DFT results

Within r2SCAN, La₄S₂TeSeH₄ (C2/m) ((001) biaxial strain, ε∥ = +2.4%, ε⊥ = 0) is found to have an average distance from each atom to its closest neighbor of 2.638 Å, a shortest La nearest-neighbour distance of 2.366 Å and a maximum first-shell La–neighbour separation r_max of 2.443 Å.

Within r2SCAN, Rh₃Al (Pmmn) (lattice fixed to that of Cu₃Al) is found to have an average distance from each atom to its closest neighbor of 2.549 Å and a Rh-site bond length averaged over the 12 nearest neighbours of 2.575 Å.

CrAg3Te4 (P-43m) (on the lattice of CrAg3Se4) was studied in PBEsol, where its average distance from each atom to its closest neighbor equals 2.631 Å and its Te-site bond length averaged over the 4 nearest neighbours equals 2.631 Å.

Zr2S3Te (P3m1) (+1% biaxial strain in the (0001) plane, other dimensions held) was studied in r2SCAN+rVV10, where its average distance from each atom to its closest neighbor equals 2.629 Å, its shortest S nearest-neighbour distance equals 2.546 Å and its maximum first-shell S–neighbour separation r_max equals 2.593 Å.

Within r2SCAN, Ta7Ni (I4/mmm) (on the lattice of V7Ni) is found to have an average distance from each atom to its closest neighbor of 2.543 Å and a Ta-site bond length averaged over the 8 nearest neighbours of 2.560 Å.

Rb₂RuCl₅Br(100) (I4mm) (10.6 Å thick) was studied in r2SCAN, where its average distance from each atom to its closest neighbor equals 2.596 Å, its film thickness t from the outermost nuclear positions equals 10.36 Å and its separation of the closest pair of atoms equals 2.312 Å.

MoIr₅ (Cmmm) (lattice fixed to that of CrIr₅) was studied in r2SCAN, where its average distance from each atom to its closest neighbor equals 2.668 Å and its Mo-site bond length averaged over the 12 nearest neighbours equals 2.684 Å.

V₃CN₂ (Ima2) (lattice fixed to that of Ta₃CN₂) was studied in r2SCAN, where its average distance from each atom to its closest neighbor equals 2.017 Å and its d_avg (V site to first-shell neighbours) equals 2.159 Å.

Within r2SCAN, Ta₄Mo₂C₃ (P3m1) (lattice fixed to that of Ta₄Cr₂C₃) is found to have an average distance from each atom to its closest neighbor of 2.120 Å and a Mo-site bond length averaged over the 3 nearest neighbours of 2.094 Å.

Within r2SCAN, NaCa₃Ta₂O₉ (P-3m1) (lattice fixed to that of NaBa₃Ta₂O₉) is found to have an average distance from each atom to its closest neighbor of 2.133 Å and a Ca-site bond length averaged over the 12 nearest neighbours of 2.968 Å.

PSeSN₃Cl₂ (P-1) (lattice fixed to that of VSeSN₃Cl₂) was studied in r2SCAN+rVV10, where its average distance from each atom to its closest neighbor equals 1.753 Å and its P-site bond length averaged over the 2 nearest neighbours equals 1.630 Å.

Within r2SCAN, TiNb₂Cu(110) (P4mm) (9.2 Å thick) is found to have an average distance from each atom to its closest neighbor of 2.667 Å, a film thickness t from the outermost nuclear positions of 6.877 Å and a separation of the closest pair of atoms of 2.631 Å.